| Compound | Space group | Functional | Remark | Result |
|---|---|---|---|---|
| GaGe₂As | Pmn2₁, no. 31 | DFT-r2SCAN | - | total magnetic moment per formula unit 0.00 μB |
| V₂IrSi₂ | P4/mbm, no. 127 | DFT-r2SCAN | - | total spin moment 0.00 μB/formula unit |
| LiYTe₂ | P3m1, no. 156 | r2SCAN+rVV10 | - | net moment per formula unit 0.00 μB |
| NbPdSi | Pnma, no. 62 | DFT-PBE | - | net magnetic moment 0.00 μB/formula unit |
| Mg3ZnV16O36 | P1 | r2SCAN+U | the magnetic order is undecided | total spin moment 0.00 μB per formula unit |
| CrFe3 | P4/mmm | BLYP | doubtful; another spin order may be lower | magnetic moment per formula unit 5.98 μB |
| LaSiO | R3̄m, no. 166 | DFT (LDA) | - | magnetic moment 0.00 μB per formula unit |
| PtFe3 | P4/mmm | DFT-r2SCAN | - | magnetic moment 9.13 μB per formula unit |